Computed values

1. Pd₅SbAs (112) surface (P4/mmm, tetragonal), terminated by 2 Pd over PdSbAs: DFT-r2SCAN mean in-plane tensile surface stress 2.2 N/m
2. MoF₃ (R-3c, rhombohedral), temperature: 300: r2SCAN+U (remark: without scattering by spins) lattice thermal conductivity along the most conductive direction at 300 K (BTE, r2SCAN+U) 12.82 W/m·K, average κ_L at 300 K without isotope scattering (r2SCAN+U, phonon BTE) 9.23 W/m·K, κ_L along a at 300 K (BTE, r2SCAN+U) 7.32 W/m·K, b-axis κ_L at 300 K from the phonon BTE with r2SCAN+U 7.32 W/m·K, lattice thermal conductivity along the c axis at 300 K (BTE, r2SCAN+U) 12.82 W/m·K
3. LaFeSi₂ (Cmcm, orthorhombic): DFT-r2SCAN mass per unit volume 5.60 g/cm^3, ΔE vs. competing phases 3 meV per atom, cohesive energy E_c 5.06 eV/atom, N(E_F) 0.39 per eV per atom
4. lead fluoride (110) grown on arsenic trisulfide (010): r2SCAN+rVV10 work of separation W_sep 0.357 J/m^2, shortest interatomic distance across the interface 2.92 Å, interface dipole potential -0.259 eV
5. Ag3SeF (P21/c): DFT-HSE06 computed min. direct gap 0.81 eV, computed band gap with SOC 0.72 eV, computed smallest same-k valence-to-conduction gap with SOC 0.81 eV
6. V₁₂Au₃Al (Pmmm, orthorhombic): DFT-r2SCAN N(E_F) including spin-orbit coupling 1.01 per eV per atom
7. K₂IBr (Pmmn, orthorhombic): r2SCAN+rVV10 minimum potassium–bromine bond distance d_min 3.27 Å, minimum potassium–iodine bond distance d_min 3.41 Å
8. melt-quenched amorphous LaHfTiOx (La:Hf:Ti = 41:36:23): r2SCAN+rVV10 (remark: a learned potential made the glass) mass density ρ_m 6.833 g/cm^3, modulus of elasticity in tension 108.509 GPa, average cation coordination number 6.428, average bond distance 2.260 Å, formation energy relative to the pure elements -3.685 eV/atom
9. lillianite (Pb₃Bi₂S₆): vdW-DF3-opt2 shear modulus (isotropic average) 18.4 GPa, Young's modulus of a randomly oriented polycrystal 49.6 GPa, orientation-averaged Poisson's ratio 0.347, C11 95.3 GPa, C12 42.0 GPa, C13 32.5 GPa
10. ZrMnCo₂Ir₂Al₂ (P-4m2, tetragonal): DFT-r2SCAN ε_1 at 633 nm 16, Im(ε) at 633 nm 20
11. La₆Mg₃N (R-3m, rhombohedral): DFT-r2SCAN mean atomic volume 30.3 A^3/atom
12. PdS (P4₂/mmc, tetragonal): DFT-r2SCAN mass per unit volume 6.10 g/cm^3, ΔE vs. competing phases 8 meV per atom, cohesive energy E_c 3.99 eV/atom, N(E_F) 0.06 per eV per atom; vs lab value: PdS (P42/m): cohesive energy 3.75 eV per atom (heats of formation); PdS (tetragonal, P42/m): density 6.6 g/cm³ (298.15 K)
13. Cs₂NaScP₂ (Ibam, orthorhombic): r2SCAN+rVV10 E_hull 0.0 meV per atom, cohesive energy E_c 3.25 eV/atom, mass per unit volume 3.56 g/cm^3
14. ScNbAs₂ (R3m, rhombohedral): DFT-r2SCAN mean atomic volume 19.0 A^3/atom
15. PbMgS₂ (P3m1, trigonal), at 4 GPa: DFT-r2SCAN a-axis length 3.951 Å, c-axis lattice parameter 7.666 Å, mass per unit volume 4.736 g/cm^3, average distance from each atom to its closest neighbor 2.484 Å, min. Pb–1NN distance 2.707 Å, longest center-to-vertex distance in the Pb coordination polyhedron 2.707 Å
16. La2Pd3ZnP4 (P-4m2): DFT-r2SCAN La 5d projected DOS at the Fermi level (states/eV per La atom) 0.29, La 4f projected DOS at the Fermi level (states/eV per La atom) 0.12, Pd 4d projected DOS at the Fermi level (states/eV per Pd atom) 0.30, Zn 3d projected DOS at the Fermi level (states/eV per Zn atom) 0.013, P 3p projected DOS at the Fermi level (states/eV per P atom) 0.35
17. Ga₂Al₄N₅P (P3m1, trigonal), +1.5% biaxial strain in the (11-20) plane: PET-OMat-S (machine-learned potential) lowest optical phonon frequency at Γ (imaginary shown as negative) 72.63 cm-1
18. Ti₂Ir₂SiGe (P2₁/m, monoclinic), at 8 GPa: PET-OMat-S (machine-learned potential) mean atomic volume 14.5 A^3/atom
19. RbSb₂Se₄ (10-1) surface (P-1, triclinic): r2SCAN+rVV10 E_vac − E_VBM 4.19 eV
20. MnNi4 (Immm): DFT-r2SCAN spontaneous magnetization 1.37 T, spin polarization P at the Fermi energy -57 %; vs lab value: Ni0.8Mn0.2 (alloy): saturation moment per atom 0.43 μB (96 K, at elevated temperature, not extrapolated to 0 K, magnetization)
21. Rh₄Cu₃ (I4/mmm, tetragonal): DFT-r2SCAN ε_2^inter(0.5 eV) 135, ε_2^inter(0.75 eV) 107, ε_2^inter(1 eV) 81, ε_2^inter(1.25 eV) 53, ε_2^inter(1.5 eV) 41, ε_2^inter(2 eV) 28
22. CaIn₃ (P6₃/mmc, hexagonal): DFT-r2SCAN distance between nearest indium atoms 3.22 Å, minimum calcium–indium bond distance d_min 3.32 Å
23. LuMg (100) grown on rhombohedral alumina (11-23): r2SCAN+rVV10 shortest interatomic distance across the interface 2.21 Å, interface dipole potential 0.60 eV
24. L12 Cu3Au (Pm-3m), at 300 K: DFT-r2SCAN (remark: metallic, and in good metals electrons carry most of the heat; the lattice part leaves out scattering by electrons, so may be too high) lattice component of thermal conductivity (κ_l) 3.6 W/m·K, lattice contribution to thermal conductivity in the isotopically pure limit 3.6 W/m·K, phonon thermal conductivity κ_ph in grains of size 100 nm 2.7 W/m·K, phonon thermal diffusivity 1.2 mm²/s, constant-volume heat capacity 3.05 MJ/(m³ K), heat-capacity-weighted anharmonic phonon linewidth as a percentage of frequency 3.5